DFT results

ordered Sr0.5Ca0.5TiF6 in No. 166 | r2SCAN meta-GGA (remark: doubtful: the cell and its end members may not have kept one structure) | alloy formation enthalpy from the R-3m parent compounds SrTiF6 and CaTiF6: -2.268 meV per atom